DFT (r2SCAN) predicts that VMnSb (F-43m) has a magnetization of 0.19 T and a spin polarization at the Fermi level of -75 %.
DFT (r2SCAN) predicts that LaRh2Cu4 (I4/mmm) has a magnetization of 0.14 T and a spin polarization at the Fermi level of -21 %.